Simulation summary

Br3ClH3I2Li3 (Cm) ((001) plane strained biaxially by +1%) was studied in DFT (r2SCAN), where its longest distance from Br to its first shell of neighbours equals 2.767 Å and its strain normal to the (001) plane equals -0.426 %.